With r2SCAN+rVV10, we obtain for HoCCl (space group C2/m) a unit cell volume of 230.9 Å³ and a number of atoms in the cell of 12. With PET-OMat-S (machine-learned potential), we obtain for TaNbW$_{2}$ intermetallic (space group P2/m) a unit cell volume of 68.32 Å³, a number of formula units Z of 1 and a volume per atom of 17.08 Å³. Calculations on Mg$_{4}$SnSiO$_{8}$ (space group P2/m) with SevenNet-0 (machine-learned potential) yield a unit cell volume of 143.1 Å³ and a number of formula units Z of 1. With vdW-DF2, we obtain for β-pyrochlore KOs$_{2}$O$_{6}$ a unit cell volume (72 atoms) of 1105 Å³ and a volume per atom of 15.35 Å³. Calculations on VAsO$_{5}$ (space group P4/nmm) with PET-OMat-S+D3(BJ) (machine-learned potential) yield a unit cell volume of 179.6 Å³ and a number of atoms in the cell of 14. Calculations on TiCo$_{2}$Al$_{2}$ intermetallic (space group I4/mmm) with PBEsol yield a unit cell volume of 129.9 Å³, a number of formula units Z of 2 and a volume per atom of 12.99 Å³. Calculations on Ti2RuMo (space group P4/mmm) with PBEsol yield a unit cell volume (4 atoms) of 58.75 Å³. Calculations on TaWSe2Te2 (space group P3m1) with PBE+D3(BJ) yield a unit cell volume (6 atoms) of 136.8 Å³ and a volume per atom of 22.81 Å³. Calculations on In$_{8}$WSSe$_{6}$ (space group P3m1) with rVV10 yield a unit cell volume (Z = 1) of 470.1 Å³. With r2SCAN+rVV10, we obtain for the cesium bismuth antimonide Cs$_{2}$BiSb (space group P2$_{1}$/c) a unit cell volume (32 atoms) of 1506 Å³. With r2SCAN, we obtain for Y2Pd7Al12 (space group P-6) a unit cell volume (Z = 1) of 349.0 Å³. With PET-OMAD-S+D3(BJ) (machine-learned potential), we obtain for the tin sulfide SnS$_{2}$ (space group P4$_{2}$/mnm) a unit cell volume of 135.0 Å³, a number of atoms in the cell of 6 and a volume per atom of 22.50 Å³.